Calculated properties

According to r2SCAN, Cu2AuGe4 (C2/m, no. 12) has a 3d-projected electron count per Cu site in the occupied bands of 9.7, an occupied Cu 3d band centre relative to EF of -3.97 eV, a 5d-projected electron count per Au site in the occupied bands of 9.5, an occupied Au 5d band centre relative to EF of -5.32 eV, a 4s-projected electron count per Ge site in the occupied bands of 1.6 and an occupied Ge 4s band centre relative to EF of -8.38 eV.
At the r2SCAN level, Cu5AgAu6 (Immm) shows a plasma energy of 8.20 eV, a root-mean-square Fermi velocity of 11.7 ×10⁵ m/s, a λ × ρ0 of 8.81 ×10⁻¹⁶ Ω m², a smallest principal plasma frequency of 7.85 eV, a maximum plasma energy ħω_p of 8.51 eV and a product of bulk resistivity and mean free path (ρ0λ) along the optimal axis of 8.15 ×10⁻¹⁶ Ω m².